Computed values

| Crystal | Symmetry | Theory | Remark | Result |
|---|---|---|---|---|
| MnCo$_2$Ga$_3$ | P4/mmm | PBEsol | - | unit cell volume 71.22 Å³; number of atoms in the cell 6 |
| ordered Ge$_{0.6}$Si$_{0.4}$ | Imma | r2SCAN | - | cell volume (20 atoms) 432.4 Å³ |
| ordered YSc$_{0.5}$Ga$_{0.5}$N$_2$ | R3m | MACE-MPA-0 (machine-learned potential) | - | unit-cell volume (hexagonal axes, 24 atoms) 303.3 Å³ |
| NiAgCu$_2$ | P2/m | PET-OMat-S (machine-learned potential) | - | volume of the conventional unit cell (4 atoms) 52.10 Å³ |
| MoMn$_2$Si | Fm$\bar{3}$m | PET-OMAD-S (machine-learned potential) | - | cell volume V 187.6 Å³; number of formula units Z 4; volume per atom 11.73 Å³ |
| Sc$_2$CuSi | Amm2 | r2SCAN+rVV10 | - | unit cell volume 145.0 Å³; number of formula units Z 2 |
| KHf$_2$N$_3$ | P$\bar{3}$m1 | mBEEF | - | cell volume (6 atoms) 82.30 Å³ |
| VAlB$_4$ | P6/mmm | r2SCAN | - | conventional cell volume 48.90 Å³; number of formula units Z 1 |
| RbLiAgBr$_3$ | P2$_1$/m | r2SCAN+rVV10 | - | volume of the conventional unit cell 343.0 Å³; number of formula units Z 2 |
| Mo$_2$S$_3$ | P2$_1$/m | PBEsol | - | cell volume (10 atoms) 159.2 Å³; volume per atom 15.92 Å³ |
| SnGe | P6$_3$/mmc | GFN1-xTB (tight binding) | doubtful: it relaxed to a cell whose proportions differ from the given one's by over 8% | unit cell volume 85.56 Å³; number of formula units Z 2; volume per atom 21.39 Å³ |
| GaSe | C2/m | r2SCAN+rVV10 | - | volume of the unit cell (Z = 12) 592.6 Å³ |
| AgAlTe$_2$ | P3m1 | r2SCAN | - | volume of the conventional unit cell 108.0 Å³; number of atoms in the cell 4 |
| CsBa(CO$_3$)F | P$\bar{6}$m2 | r2SCAN | - | unit-cell volume 138.7 Å³; number of atoms in the cell 7; volume per atom 19.82 Å³ |
| RbCu$_2$F$_6$ | I4$_1$/amd | r2SCAN+rVV10 | - | unit cell volume (36 atoms) 510.8 Å³ |
| CaIn$_2$PbCl$_6$ | R3 | HSE06 | - | cell volume V (hexagonal axes) 985.9 Å³; number of formula units Z 3 |
| HfAg | P4/nmm | PBE+D3 | - | cell volume V (4 atoms) 76.08 Å³ |
| SrSnS$_2$ | P2$_1$/m | PBEsol | - | conventional cell volume (Z = 2) 204.9 Å³ |
| InGaAl2O6 | C2/c | r2SCAN | - | volume of the conventional unit cell 463.2 Å³; number of atoms in the cell 40 |
| NiPtSn | P21/m | r2SCAN | - | volume of the conventional unit cell (Z = 2) 97.18 Å³; volume per atom 16.20 Å³ |
| MoCu$_3$Ga$_3$ | R$\bar{3}$m | r2SCAN | - | unit cell volume (hexagonal axes) 319.0 Å³; number of formula units Z 3; volume per atom 15.19 Å³ |
| BaRhAu2 | R-3m | BEEF-vdW | - | volume of the unit cell (hexagonal axes, 12 atoms) 314.4 Å³; volume per atom 26.20 Å³ |
| Mg$_3$Zn$_{16}$AlO(OH)$_{20}$F$_{19}$ | P1 | r2SCAN | - | cell volume V (Z = 1) 706.4 Å³ |
| La$_2$NiP$_2$ | P6$_3$/mmc | PBEsol | - | unit-cell volume (Z = 2) 216.3 Å³ |
| Föppl-structure LiO | - | PBEsol | - | unit cell volume 63.90 Å³; number of atoms in the cell 8; volume per atom 7.987 Å³ |
| CuAu-type NbIr | - | PBEsol | - | unit cell volume 31.02 Å³; number of formula units Z 1 |
| α-CoV$_2$O$_6$ | C2/m | r2SCAN+U | - | unit cell volume (18 atoms) 201.1 Å³; volume per atom 11.17 Å³ |
| Ni2Cu4Ga6Al3 | P4/mmm | r2SCAN | - | unit cell volume 210.6 Å³; number of atoms in the cell 15 |
| Fe$_3$Ni | Cmmm | r2SCAN | - | volume of the conventional unit cell 91.92 Å³; number of formula units Z 2 |
| Ga$_4$Al$_3$Sb$_7$ | R3m | HISS | - | unit cell volume (hexagonal axes, 42 atoms) 1202 Å³ |
| CdBAsO5 | P3121 | r2SCAN | - | volume of the conventional unit cell (Z = 3) 268.4 Å³ |
| LiBiCl4 | I41/a | r2SCAN+rVV10 | - | conventional cell volume 559.7 Å³; number of atoms in the cell 24 |